Formula  Space group  Method  Result
MoSSe3W  P3m1  GFN1-xTB (tight binding)  cell volume 112.4 Å³; number of formula units Z 1
Al2GaIn2P5  I-4m2  SevenNet-l3i5 (machine-learned potential)  conventional cell volume 459.2 Å³; number of formula units Z 2
Ac3Fe2Ga2NdO12  R32  HSE06  conventional cell volume (hexagonal axes) 733.8 Å³; number of atoms in the cell 60
stannite-type CuMn2InSe4  I-42m  r²SCAN+rVV10  cell volume (Z = 2) 388.8 Å³; volume per atom 24.30 Å³